Calculated properties

Formula & Space group & Theory & Result \\
\hline
Hf$_2$NbO$_6$ & P2$_1$/c & HSE06 & unit cell volume 417.2 Å³; number of formula units Z 4 \\
Lu$_2$GeS$_4$ & C2/m & r2SCAN+rVV10 & unit-cell volume 321.9 Å³; number of atoms in the cell 14 \\
Na$_2$BiTi$_2$NbO$_3$F$_{12}$ & Cc & r2SCANh & conventional cell volume 1215 Å³; number of atoms in the cell 84 \\
hexagonal Laves phase ScFe$_2$ & P6$_3$/mmc & r2SCAN+D3 & volume of the unit cell (Z = 4) 172.1 Å³ \\
Al$_2$Cu & P-3m1 & PBEsol & conventional cell volume (3 atoms) 43.26 Å³; volume per atom 14.42 Å³ \\
Li$_6$Sn$_5$Al & P3m1 & PET-MAD-S 1.6 (machine-learned potential) & unit cell volume (Z = 1) 241.1 Å³ \\
Zr$_5$Ag & P4/mmm & PBEsol & volume of the unit cell (6 atoms) 127.7 Å³; volume per atom 21.28 Å³ \\
Pt$_3$Se$_2$Te$_4$ & Cm & PBE+D3(BJ) & unit cell volume 409.5 Å³; number of formula units Z 2 \\
Pt$_5$PdZn$_4$ & P4/mmm & MACE-MPA-0 (machine-learned potential) & unit cell volume (Z = 1) 147.3 Å³ \\
beryllium bromide (BeBr$_2$) & Ibam & HSEsol & unit cell volume 359.3 Å³; number of formula units Z 4; volume per atom 29.94 Å³ \\
rubidium dichromate (Rb$_2$Cr$_2$O$_7$) & C2/c & r²SCAN & volume of the unit cell (44 atoms) 781.0 Å³ \\
Na2Te & Fm-3m & vdW-DF-cx & volume of the conventional unit cell 392.4 Å³; number of formula units Z 4 \\